Simulation summary

DFT (r2SCAN) run on MgCoGa in Pmmm finished: mean Bader charge (Mg) = 1.47 e, mean Bader charge (Co) = -1.24 e, mean Bader charge (Ga) = -0.23 e
r2SCAN+rVV10 run on PbCdSn2Br8 in P2/m finished: mean Bader charge (Pb) = 1.22 e, mean Bader charge (Cd) = 1.10 e, mean Bader charge (Sn) = 1.22 e, mean Bader charge (Br) = -0.60 e
r2SCAN+rVV10 run on SnSb3Se6 in P21/m finished: mean Bader charge (Sn) = 0.97 e, mean Bader charge (Sb) = 1.02 e, mean Bader charge (Se) = -0.67 e
r2SCAN+rVV10 run on C6H20N2O9Pt in P-1 finished: mean Bader charge (N) = -1.10 e, mean Bader charge (H) = 0.40 e, mean Bader charge (Pt) = 1.59 e, mean Bader charge (C) = 0.56 e, mean Bader charge (O) = -1.20 e
r2SCAN+U run on Ba2InPuO6 in I4/m finished: mean Bader charge (Ba) = 1.59 e, mean Bader charge (In) = 1.97 e, mean Bader charge (Pu) = 2.56 e, mean Bader charge (O) = -1.28 e
r2SCAN+rVV10 run on BaCaPd in Pmma finished: mean Bader charge (Ba) = 0.46 e, mean Bader charge (Pd) = -1.49 e
DFT (r2SCAN) run on Ta2Ni2Ga in Cmmm finished: mean Bader charge (Ta) = 0.92 e, mean Bader charge (Ni) = -0.74 e, mean Bader charge (Ga) = -0.37 e
DFT (r2SCAN) run on Ba2AuZn3In4 in P-4m2 finished: mean Bader charge (Ba) = 1.25 e, mean Bader charge (Au) = -1.00 e, mean Bader charge (Zn) = -0.32 e, mean Bader charge (In) = -0.14 e
DFT (r2SCAN) run on PuTcB4 in Pbam finished: mean Bader charge (Pu) = 1.55 e, mean Bader charge (Tc) = 0.39 e, mean Bader charge (B) = -0.48 e
r2SCAN+U run on CrCl2 in P21/c finished: mean Bader charge (Cr) = 1.38 e, mean Bader charge (Cl) = -0.69 e
DFT (r2SCAN) run on ScFe2RuC in P4/mmm finished: mean Bader charge (Sc) = 1.54 e, mean Bader charge (Fe) = 0.15 e, mean Bader charge (Ru) = -0.49 e, mean Bader charge (C) = -1.36 e
DFT (r2SCAN) run on ScRuAl3 in Pm-3m finished: mean Bader charge (Sc) = 1.42 e, mean Bader charge (Ru) = -4.28 e, mean Bader charge (Al) = 0.95 e
DFT (r2SCAN) run on Zr4SnSiC2 in P-6m2 finished: mean Bader charge (Zr) = 1.65 e, mean Bader charge (Sn) = -0.99 e, mean Bader charge (Si) = -1.24 e, mean Bader charge (C) = -2.18 e
DFT (r2SCAN) run on YPdPt4Al2 in I4/mmm finished: mean Bader charge (Y) = 1.80 e, mean Bader charge (Pd) = -0.41 e, mean Bader charge (Pt) = -1.47 e, mean Bader charge (Al) = 2.24 e
DFT (r2SCAN) run on Dy3Ir3Ga8 in Immm finished: mean Bader charge (Dy) = 1.60 e, mean Bader charge (Ir) = -1.26 e, mean Bader charge (Ga) = -0.12 e
DFT (r2SCAN) run on NaIn(AsO4)F in C2/c finished: mean Bader charge (Na) = 0.90 e, mean Bader charge (In) = 2.12 e, mean Bader charge (As) = 2.85 e, mean Bader charge (O) = -1.27 e, mean Bader charge (F) = -0.79 e